InS (C2/m, monoclinic), at 600 K
functional: r²SCAN+rVV10
cubic forces at classical thermal displacements percent of harmonic: 26
four phonon percent of heat carrying phonons scattering: 20
tunnelling percent of conductivity: 5

Mn2GaCr3Se8 (R-3m), at 300 K
functional: r2SCAN meta-GGA
cubic forces at classical thermal displacements percent of harmonic: 18
four phonon percent of heat carrying phonons scattering: 5
tunnelling percent of conductivity: 3

orthorhombic Ca2Si, at 300 K
functional: r2SCAN meta-GGA
cubic forces at classical thermal displacements percent of harmonic: 18
four phonon percent of heat carrying phonons scattering: 7
tunnelling percent of conductivity: 12

CaY2S4 (Fd-3m, cubic), at 600 K
functional: r²SCAN+rVV10
cubic forces at classical thermal displacements percent of harmonic: 27
four phonon percent of heat carrying phonons scattering: 13
tunnelling percent of conductivity: 12

Cd2SnGeP4 (I-4, tetragonal), at 600 K
functional: r2SCAN meta-GGA
cubic forces at classical thermal displacements percent of harmonic: 24
four phonon percent of heat carrying phonons scattering: 25
tunnelling percent of conductivity: 2

SrLaON (Pmma, orthorhombic), at 600 K
functional: r2SCAN meta-GGA
cubic forces at classical thermal displacements percent of harmonic: 22
four phonon percent of heat carrying phonons scattering: 12
tunnelling percent of conductivity: 6

pseudocubic Si3P4 (P-43m, cubic), at 300 K
functional: r2SCAN meta-GGA
cubic forces at classical thermal displacements percent of harmonic: 15
four phonon percent of heat carrying phonons scattering: 4
tunnelling percent of conductivity: 0.00

CaH4C4O6 (C2221), at 300 K
functional: r2SCAN meta-GGA
cubic forces at classical thermal displacements percent of harmonic: 13

Ca2NH (Fd-3m), at 300 K
functional: r2SCAN meta-GGA
cubic forces at classical thermal displacements percent of harmonic: 15
four phonon percent of heat carrying phonons scattering: 4
tunnelling percent of conductivity: 4

Na14Mn2O9 (P-3, trigonal), at 300 K
functional: r²SCAN+U
cubic forces at classical thermal displacements percent of harmonic: 22
four phonon percent of heat carrying phonons scattering: 5
tunnelling percent of conductivity: 17

SrCa2As2 (P-3m1), at 300 K
functional: r²SCAN+rVV10
cubic forces at classical thermal displacements percent of harmonic: 18
four phonon percent of heat carrying phonons scattering: 9
tunnelling percent of conductivity: 2

CaFeGaO4 (Cmcm, orthorhombic), at 300 K
functional: r²SCAN+U
cubic forces at classical thermal displacements percent of harmonic: 18
four phonon percent of heat carrying phonons scattering: 5
tunnelling percent of conductivity: 2

CaRuO4 (P-1), at 300 K
functional: r2SCAN meta-GGA
cubic forces at classical thermal displacements percent of harmonic: 16
four phonon percent of heat carrying phonons scattering: 6
tunnelling percent of conductivity: 13

Dy2O2(CN2) (P-3m1, trigonal), at 300 K
functional: r2SCAN meta-GGA
cubic forces at classical thermal displacements percent of harmonic: 16
four phonon percent of heat carrying phonons scattering: 13
tunnelling percent of conductivity: 2

PtIn6Si2O9 (Fm-3m, cubic), at 300 K
functional: r2SCAN meta-GGA
cubic forces at classical thermal displacements percent of harmonic: 13
four phonon percent of heat carrying phonons scattering: 13
tunnelling percent of conductivity: 14

Ba2Ag(PO4)2 (C2/m, monoclinic), at 300 K
functional: r2SCAN meta-GGA
cubic forces at classical thermal displacements percent of harmonic: 15
four phonon percent of heat carrying phonons scattering: 10
tunnelling percent of conductivity: 5

EuHfS3 (Pnma, orthorhombic), at 300 K
functional: r2SCAN meta-GGA
cubic forces at classical thermal displacements percent of harmonic: 18
four phonon percent of heat carrying phonons scattering: 13
tunnelling percent of conductivity: 8

RbTmO2 (R-3m), at 300 K
functional: r2SCAN meta-GGA
cubic forces at classical thermal displacements percent of harmonic: 18
four phonon percent of heat carrying phonons scattering: 13
tunnelling percent of conductivity: 1

Zn3(BO3)(PO4) (Cm, monoclinic), at 300 K
functional: r2SCAN meta-GGA
cubic forces at classical thermal displacements percent of harmonic: 14
four phonon percent of heat carrying phonons scattering: 25
tunnelling percent of conductivity: 28

ordered InSb0.5As0.5 (P-4m2, tetragonal), at 300 K
functional: r²SCAN+rVV10
cubic forces at classical thermal displacements percent of harmonic: 19
four phonon percent of heat carrying phonons scattering: 19
tunnelling percent of conductivity: 0.00

CuAu-ordered InAlAs2 (P-4m2), at 600 K
functional: r²SCAN+rVV10
cubic forces at classical thermal displacements percent of harmonic: 24
four phonon percent of heat carrying phonons scattering: 23
tunnelling percent of conductivity: 1

SiSe (Cmc21, orthorhombic), at 300 K
functional: r²SCAN+rVV10
cubic forces at classical thermal displacements percent of harmonic: 15
four phonon percent of heat carrying phonons scattering: 16
tunnelling percent of conductivity: 1

Be2PN3 (Cmc21, orthorhombic), at 600 K
functional: r2SCAN meta-GGA
cubic forces at classical thermal displacements percent of harmonic: 15
four phonon percent of heat carrying phonons scattering: 7
tunnelling percent of conductivity: 1

CaIn2O4 (Fd-3m), at 300 K
functional: r2SCAN meta-GGA
cubic forces at classical thermal displacements percent of harmonic: 17
four phonon percent of heat carrying phonons scattering: 4
tunnelling percent of conductivity: 4